BaCaTa2O6 (I-42m) was studied in MACE-MPA-0 (machine-learned potential), where its cell volume equals 268.5 Å³, its number of atoms in the cell equals 20 and its volume per atom equals 13.42 Å³.
orthorhombic W2MoReS8 (tungsten molybdenum rhenium sulfide) (Pmm2) was studied in GFN1-xTB (tight binding) (remark: doubtful: it relaxed to a cell whose proportions differ from the given one's by over 8%), where its cell volume equals 207.0 Å³ and its number of formula units Z equals 1.
alpha-manganese pyrovanadate (P-1) was studied in r²SCAN+U, where its cell volume (Z = 4) equals 562.3 Å³.
Within SCAN+rVV10, trigonal In3BN3Sb (P3m1) is found to have a cell volume (8 atoms) of 131.5 Å³.
MgSn2F6 (P21/c) was studied in r2SCAN, where its cell volume (18 atoms) equals 335.0 Å³.
trigonal ordered W0.5Mo0.5S0.5Te1.5 (P3m1) was studied in rVV10, where its cell volume equals 145.9 Å³ and its number of atoms in the cell equals 6.
Within revPBE, rhombohedral AlGaO3 (aluminum gallium oxide) (R32) is found to have a cell volume (hexagonal axes) of 288.6 Å³ and a number of atoms in the cell of 30.
tetragonal intermetallic FePt4Ni4 (I4/mmm) was studied in PBEsol, where its cell volume equals 228.3 Å³ and its number of formula units Z equals 2.
Within PBEsol, monoclinic ordered Pt2Ge0.5Si0.5 (C2/m) is found to have a cell volume of 190.2 Å³ and a number of atoms in the cell of 12.
monoclinic BiSb3Se2TeS3 (Cm) was studied in PBE+D3(BJ), where its cell volume (Z = 2) equals 524.8 Å³.
Within r2SCAN, monoclinic intermetallic YCo4In6 (C2) is found to have a cell volume (Z = 2) of 431.9 Å³.
Within r²SCAN+rVV10, orthorhombic C11H10N4O (Aea2) is found to have a cell volume of 918.3 Å³ and a number of formula units Z of 4.
Within PBE, cubic perovskite lead metastannate is found to have a cell volume (5 atoms) of 69.87 Å³.
Within PET-OMAD-S (machine-learned potential), monoclinic HfTi3Si2Ge2 (Pm) is found to have a cell volume of 125.1 Å³ and a number of formula units Z of 1.
Within r2SCAN, BaLa3GeN2 (Cmcm) is found to have a cell volume of 710.1 Å³ and a number of atoms in the cell of 28.
Within HSE06, monoclinic Ca2BN2(N3) (C2/m) is found to have a cell volume (16 atoms) of 249.0 Å³.